Calculated properties

Q: What does r²SCAN give for monoclinic MoIrPd in P2/m, #10?
A: The volume of the conventional unit cell is 177.6 Å³ and the number of formula units Z is 4.

Q: What does rVV10 give for trigonal ordered TaW0.5Mo0.5Se4 in P3m1, #156?
A: The unit cell volume is 266.0 Å³ and the number of atoms in the cell is 12.

Task: estimate the GGA-PBEsol result for hexagonal Y3ScB8 in P6/mmm, #191.
Answer: cell volume V 136.0 Å³ and number of atoms in the cell 12

Task: estimate the HISS result for cubic Pt7Zn in Fm-3m, #225.
Answer: volume of the conventional unit cell (Z = 4) 473.3 Å³ and volume per atom 14.79 Å³

Task: estimate the HSE result for tetragonal CdSiP2 in I-42d, #122.
Answer: unit cell volume 339.3 Å³, number of atoms in the cell 16 and volume per atom 21.20 Å³

Task: estimate the SevenNet-0 (machine-learned potential) result for tetragonal Sc2MoSi2 in P4/mbm, #127.
Answer: unit cell volume 172.4 Å³ and number of formula units Z 2

Task: estimate the r2SCAN+rVV10 result for Tb5Ag2Sb in I4/mcm.
Answer: unit cell volume 842.9 Å³ and number of formula units Z 4

Q: What does r²SCAN give for Sc6Au5Zn in Cmmm?
A: The unit-cell volume (Z = 2) is 462.5 Å³.

Q: What does r²SCAN give for CuRhSnS4 in Imma?
A: The cell volume is 522.8 Å³ and the number of atoms in the cell is 28.

Task: estimate the r²SCAN result for orthorhombic FeNiB in Pnma, #62.
Answer: unit-cell volume 108.4 Å³ and number of formula units Z 4

Task: estimate the r²SCAN result for chalcopyrite-ordered In0.5Ga0.5As.
Answer: unit cell volume 407.3 Å³ and number of atoms in the cell 16

Task: estimate the AM05 result for scheelite-type CaSeO4.
Answer: unit-cell volume (24 atoms) 302.4 Å³

Task: estimate the r2SCAN+rVV10 result for orthorhombic Na2SrHgP2 in Pmc21, #26.
Answer: cell volume V 275.9 Å³, number of atoms in the cell 12 and volume per atom 22.99 Å³

Q: What does GGA-PBE give for monoclinic ZrHfCN in Cm, #8?
A: The unit cell volume is 197.7 Å³ and the number of formula units Z is 4.

Q: What does PET-OMat-S (machine-learned potential) give for hexagonal Sr3CoC3N3 in P63/m, #176?
A: The unit cell volume is 363.2 Å³ and the number of formula units Z is 2.

Q: What does PET-OMat-S (machine-learned potential) give for tetragonal Sr3Ru2Se7 in I4/mmm, #139?
A: The conventional cell volume (24 atoms) is 601.3 Å³.

Q: What does r²SCAN give for cubic Cs2O in Fm-3m, #225?
A: The unit cell volume is 371.3 Å³, the number of atoms in the cell is 12 and the volume per atom is 30.94 Å³.

Q: What does GGA-PBEsol give for double perovskite Ba2ScNbO6?
A: The volume of the conventional unit cell (Z = 4) is 551.2 Å³ and the volume per atom is 13.78 Å³.

Task: estimate the GGA-PBE result for rhombohedral CsScSe2 in R-3m, #166.
Answer: cell volume (hexagonal axes) 356.3 Å³, number of formula units Z 3 and volume per atom 29.69 Å³

Task: estimate the PET-OMat-S (machine-learned potential) result for tetragonal LaBi2O4Cl in P4/mmm, #123.
Answer: conventional cell volume (8 atoms) 147.1 Å³

Task: estimate the GGA-PBE result for orthorhombic CoPtNi in Imm2, #44.
Answer: unit-cell volume 75.84 Å³ and number of atoms in the cell 6

Q: What does PET-OMAD-S (machine-learned potential) give for tetragonal CdPbTe2 in P4/mmm, #123?
A: The unit-cell volume is 121.3 Å³ and the number of formula units Z is 1.

Q: What does GGA-PBEsol give for orthorhombic In5Sb3S3 in Pmm2, #25?
A: The unit cell volume is 359.5 Å³, the number of formula units Z is 1 and the volume per atom is 32.68 Å³.

Q: What does GGA-PBE give for zinc-blende ZnS?
A: The cell volume (Z = 4) is 161.3 Å³ and the volume per atom is 20.16 Å³.